Computed values

r2SCAN run on MgScCu2 (space group P63/mmc) finished: lowest optical phonon at the zone centre (negative if imaginary) = 99.20 cm⁻¹, mean linear thermal expansion coefficient at 300 K = 14.55 10⁻⁶/K, mean Grüneisen parameter at 300 K = 1.578, heat capacity at constant pressure at 300 K = 97.48 J/(mol K), entropy at 298.15 K = 133.16 J/(mol K)